crystal, space group, method, phonon entropy Sph(50 K) [J/(mol K)], phonon entropy Sph(100 K) [J/(mol K)], phonon entropy Sph(200 K) [J/(mol K)], phonon entropy Sph(298 K) [J/(mol K)], phonon entropy Sph(600 K) [J/(mol K)], phonon entropy Sph(1000 K) [J/(mol K)]
Ni3Mo2O8(TeO3), C2/m, r²SCAN+U, 17, 75, 209, 323, 573, 779
BiSb2Te3, P-3m1, r²SCAN+rVV10, 61.2, 139.2, 234.6, 292.8, 396.6, 472.8